crystal	space group	system	functional	remark	result
TiW3Si2	No. 15	-	r2SCAN meta-GGA	-	formation enthalpy -0.34 eV/atom
Pd8CuAg2	C2/m	-	r2SCAN meta-GGA	-	Pd–Cu nearest-neighbor distance 2.70 Å; shortest Pd–Pd distance 2.70 Å; shortest Ag–Ag distance 2.78 Å
Rb2GaCrF6	No. 225	-	HSE06 hybrid DFT	-	calculated band gap 4.51 eV
Cu2HgSiS4	No. 121	-	PBEsol+SOC	-	calculated band gap 0.39 eV
Co2PtTe4	Fd-3m	-	r2SCAN meta-GGA	-	lightness (L*) 76; CIE a* -2; b* value 3; CIELAB chroma C* 4
BaLa(BO3)2	No. 15	-	r2SCAN meta-GGA	-	average phonon frequency 426 cm⁻¹; Debye temperature from the mean phonon frequency 818 K; largest frequency gap in the phonon band structure 250 cm⁻¹; zero-point vibrational energy 79.3 meV per atom; mass-specific isochoric heat capacity at 298 K 0.451 J/(g K)
BaFCl	P4/nmm	on the lattice of EuFCl	PET-OMat-S (machine-learned potential)	-	min. optical phonon freq. at Γ (imag. as negative) 83.66 cm⁻¹
La3CO2	No. 164	-	r2SCAN meta-GGA	-	La 5d PDOS at EF (states/eV/La atom) 0.38; La 4f PDOS at EF (states/eV/La atom) 0.054; C 2p PDOS at EF (states/eV/C atom) 0.055; O 2p PDOS at EF (states/eV/O atom) 0.026
K3NdDy2O6	No. 12	-	r2SCAN meta-GGA	-	Dy–O nearest-neighbor distance 2.31 Å; Nd–O nearest-neighbor distance 2.40 Å; K–O nearest-neighbor distance 2.74 Å
BaPt2Sn2	No. 12	-	r2SCAN meta-GGA	-	unscreened plasma energy of the conduction electrons 3.98 eV; lowest of the three principal unscreened plasma energies 3.83 eV; lowest plasmon energy 11.73 eV; plasmonic figure of merit −ε′/ε″ at 633 nm 0.35; opaque-surface solar absorptance α_sol 45 %; visible transmittance T_vis at a film thickness of 10 nm 38 %
ordered Ba0.8Ca0.2Se	No. 166	temp. 300 K	r²SCAN+rVV10	-	force from third-order IFCs as % of that from second-order IFCs at classical thermal displacements 20; percent of heat-carrying phonon scattering due to four-phonon processes 11; off-diagonal contribution to lattice thermal conductivity in percent 4
In4Al3P6Sb	Cm	-	DFT (PBEsol)	-	effective mass of electrons 0.10 m₀
UGeO4	I41/amd	-	HSE06 hybrid DFT	-	largest sphere-integrated U moment magnitude 1.70 Bohr magnetons
CsPuTe2	No. 166	-	HSE06 hybrid DFT	-	calculated band gap 1.34 eV
Li2AgSbS4	No. 82	-	r2SCAN meta-GGA	-	mean vibrational wavenumber of the Li sublattice 311 cm⁻¹; mean vibrational wavenumber of the Ag sublattice 68 cm⁻¹; mean vibrational wavenumber of the Sb sublattice 156 cm⁻¹; mean vibrational wavenumber of the S sublattice 226 cm⁻¹
WRuB	No. 12	-	r2SCAN meta-GGA	-	absorptive part of the interband relative permittivity at 0.5 eV 47; absorptive part of the interband relative permittivity at 0.75 eV 38; absorptive part of the interband relative permittivity at 1 eV 37; absorptive part of the interband relative permittivity at 1.25 eV 28; absorptive part of the interband relative permittivity at 1.5 eV 23; absorptive part of the interband relative permittivity at 2 eV 26
tungsten disilicide on a silicon (100) substrate, with segregated In	-	-	r²SCAN with HSE06 band edges	this method failed its lab check	n-type Schottky barrier 0.62 eV; p-type Schottky barrier 0.49 eV
(01-11) HgGeTe surface	No. 156	terminated by HgGe over Te	r²SCAN+rVV10	-	electron work function 4.32 eV
WNb2Al9	No. 69	-	PET-MAD-S 1.6 (machine-learned potential)	without LO-TO splitting	top zone-centre optical mode 390 cm⁻¹
Y2CoIr	No. 225	-	r2SCAN meta-GGA	-	density of states at the Fermi level 0.33 per eV per atom
Ta2TiMoP4	No. 25	-	MACE-MPA-0 (machine-learned potential)	-	min. optical phonon freq. at Γ (imag. as negative) 82.01 cm⁻¹
FePtGaO6	No. 163	-	r²SCAN+U	-	atomic volume 10.4 Å³ per atom
Ba3MnSb2O9	No. 15	-	r²SCAN+U and HSE06	-	high-frequency dielectric constant ε∞ 3.81; ionic contribution to the dielectric constant 16.0; refractive index 1.95; birefringence Δn 0.036; R (below Eg) 0.104; electronic polarisability 25.6 Å³ per formula unit
PaCCl	No. 12	-	r²SCAN+rVV10	-	formation enthalpy -1.36 eV/atom